First-principles data

| crystal | space group | system | functional | remark | result |
|---|---|---|---|---|---|
| Pd5Al2Si | Pbam | - | r²SCAN | - | Pd 4d PDOS at E_F (states/eV/Pd atom) 0.25; Al 3p PDOS at E_F (states/eV/Al atom) 0.40; Si 3p PDOS at E_F (states/eV/Si atom) 0.29 |
| Mg2IrAg | Fm-3m | - | r²SCAN | - | atomic volume 16.0 A^3/atom |
| rhombohedral Sc₂O₃ | R3̄c | - | a fit to the RPA's screening (on r²SCAN's bands) | - | range-separation parameter 1.46 Å⁻¹ |
| hexagonal Ti₅Al | P6̄2m | - | r²SCAN | - | real dielectric function ε_1(633 nm) -2.6; dielectric loss factor ε″ at 633 nm wavelength 23 |
| tetragonal Nd₂MgGe₂ | P4/mbm | - | r²SCAN | - | formation energy -0.86 eV/atom |
| monoclinic SrC₃Br | P2₁/m | spin-orbit: if heavy | phonons alone in r²SCAN, at 300 K | - | phonon-limited electrical resistivity at room temperature (r2SCAN, including any spin-orbit correction) 14.22 micro-ohm cm; r2SCAN electron mean free path at room temperature, including any spin-orbit correction 22.4 nm |
| Rh13Pt3 | Amm2 | - | r²SCAN | - | D(E_F) 1.32 per eV per atom |
| trigonal Ag₂ThBr₆ | P3̄1m | - | optB88-vdW | - | effective mass of electrons 0.36 m₀ |
| Co2PtTiGe | Amm2 | at 6 GPa | MACE-MPA-0 (machine-learned potential) | doubtful: it relaxed to a cell whose proportions differ from the given one's by over 8% | atomic volume 14.6 A^3/atom |
| cubic Cr₄PtGa₁₇ | F4̄3m | - | r²SCAN | - | Cr 3d PDOS at E_F (states/eV/Cr atom) 1.16; Pt 5d PDOS at E_F (states/eV/Pt atom) 0.084; Ga 4s PDOS at E_F (states/eV/Ga atom) 0.025; Ga 4p PDOS at E_F (states/eV/Ga atom) 0.16 |
| orthorhombic ordered Ba₀.₅Sr₀.₅CuO₂(100) slab | Amm2 | BaCuO₂ termination above SrCuO₂, from the bulk band edges | HSE06 | - | surface ionisation energy 4.01 eV |
| monoclinic Li₄NiSbO₆ | C2 | - | r²SCAN+U shifted to the HSE06 gap | - | n_∞ 2.02; optical dielectric constant 4.07; n(589 nm) 2.15; birefringence in the long-wavelength limit 0.228; refractive-index anisotropy at 589 nm 0.316; lowest photon energy with direct absorption coefficient α_dir ≥ 1 μm⁻¹ 2.39 eV |
| CsCr(PO4)2 | P-3 | - | r²SCAN+U | - | formation energy -2.23 eV/atom |
| 2H-AlN | - | B_N defect | HSE06 | - | ZPL for capture of a valence-band hole (initial charge state -1) 2.87 eV; structural relaxation energy after a defect of charge -1 captures a hole 0.77 eV; mean phonon energy ħω for hole capture at q = -1 74 meV; lower-bound estimate of the Huang–Rhys parameter S for hole trapping in charge state -1 10.4; classical hole capture barrier (q = -1) 1.41 eV; luminescence band maximum for radiative capture of a hole by the defect with charge -1 2.09 eV |
| K2Ca2PAs | P4mm | - | PBEsol | - | lowest ω_opt(Γ) (< 0 if imaginary) 48.77 cm^-1; average ε_∞ 5.738; direction-averaged n(0) 2.395 |
| tetragonal ScCu₂Zn | P4/mmm | - | HSE06 | - | formation energy -0.19 eV/atom |
| orthorhombic Sc₂Ru₅Si₃ | Cmc2₁ | - | r²SCAN | - | per-atom electron population of the occupied Sc(3d) states 1.8; normalized first moment of the occupied Sc 3d projected density of states about E_F -2.27 eV; per-atom electron population of the occupied Ru(4d) states 7.5; normalized first moment of the occupied Ru 4d projected density of states about E_F -2.53 eV; per-atom electron population of the occupied Si(3p) states 2.7; normalized first moment of the occupied Si 3p projected density of states about E_F -3.93 eV |
| Ruddlesden-Popper Ba2PbO4 | I4/mmm | - | r²SCAN | - | bulk modulus B_0 97 GPa |
| trigonal TbAl₂Si₂ | P3̄m1 | - | r²SCAN | - | dimensionless electron–phonon coupling (EPC) strength λ 0.29; relative contribution of the three lowest phonon branches to λ 36 %; critical temperature for superconductivity with the 4f electrons treated as nonmagnetic 0.00 K; superconducting critical temperature T_c in anisotropic theory with 4f magnetism ignored 0.00 K; Sommerfeld constant γ including the electron-phonon factor (1 + λ) 4.7 mJ/(K² mol of formula units); Fermi-level density of states g(E_F) summed over spin 0.31 per eV per atom |
| monoclinic Zr₅TaSb₂ | C2/c | P_Sb defect, substitution level 1/8 | r²SCAN | - | lattice parameter along the a axis 12.51 Å; length of lattice vector b 11.17 Å; unit-cell edge length c 5.646 Å; ⟨d_NN⟩ (dopant site, 10-fold coordination) 3.010 Å; atomic volume change ΔΩ/Ω_0 -1.502 % |
| tetragonal PdNiSi | P4/nmm | - | HSE06 | - | bulk modulus B_0 203 GPa |
| triclinic Ta₄Nb₅Pd₂ | P1̄ | - | r²SCAN | - | second-order elastic constant C24 -3.3 GPa; second-order elastic constant C25 -2.2 GPa; second-order elastic constant C26 -1.9 GPa; second-order elastic constant C34 2.2 GPa; second-order elastic constant C35 6.2 GPa; second-order elastic constant C36 2.1 GPa |
| tetragonal MgAu₅Ga | P4/mmm | - | r²SCAN | - | per-atom electron population of the occupied Au(5d) states 9.7; normalized first moment of the occupied Au 5d projected density of states about E_F -4.71 eV; per-atom electron population of the occupied Ga(4s) states 1.4; normalized first moment of the occupied Ga 4s projected density of states about E_F -7.06 eV; per-atom electron population of the occupied Ga(4p) states 2.6; normalized first moment of the occupied Ga 4p projected density of states about E_F -4.13 eV |
| orthorhombic YCoGa | Pnma | - | r²SCAN | - | magnetic moment 0.00 μ_B/atom |
| Sc2W3O12 | Pbcn | self-trapped electron | r²SCAN | - | E_ST 0.54 eV; energy level below the conduction band minimum 1.84 eV; energy cost of the lattice distortion 1.30 eV; hopping barrier 0.22 eV |
| wurtzite BeO | - | O diffusion via vacancies, ion charge: -2, path: the easiest | HSE06 on a learned potential's paths | - | E_m 2.30 eV |
| hexagonal TaMoC₂ | P6̄m2 | periodic 4/4 multilayer | MS-PBEl | - | calculated bandgap energy 0.00 eV |
| Ag₂SiS₃ (101̄) [P2₁/c] deposited on HfSe₂ (0001) [P3̄m1] | - | - | r²SCAN+rVV10 with HSE06 band edges | - | VBO (Ag₂SiS₃ relative to HfSe₂) -0.25 eV; CBO (Ag₂SiS₃ relative to HfSe₂) 1.26 eV |
| KTaO₃–SrZr₀.₇₅Sn₀.₂₅O₃ heterointerface, pseudomorphic on PbSnO₃(001) | - | - | a dielectric-dependent hybrid + SOC | this method failed a lab check: barrier for electrons | CBO (SrZr₀.₇₅Sn₀.₂₅O₃ relative to KTaO₃) 2.160 eV |
| amorphous Ti55N25Si20 | - | - | r²SCAN | a learned potential made the glass; this method failed its lab check | total thermal conductivity at 600 K 7.40 W/(m K) |
| rhombohedral Na₂LiSnBr₆ | R3 | - | r²SCAN+rVV10 shifted to the HSE06 gap | - | n_∞ 1.98; optical dielectric constant 3.93; n(589 nm) 2.06; birefringence in the long-wavelength limit 0.028; refractive-index anisotropy at 589 nm 0.086; lowest photon energy with direct absorption coefficient α_dir ≥ 1 μm⁻¹ 0.88 eV |
| monoclinic K₃Sr₂US₆ | C2/m | - | r²SCAN+rVV10 | - | ratio of bulk to shear moduli (K/G) 1.63; longitudinal sound velocity v_L 4.40 km s⁻¹; transverse sound velocity 2.56 km s⁻¹; mean sound speed 2.84 km s⁻¹; Debye temp. 279 K; theoretical minimum κ_L 0.58 W/(m K) |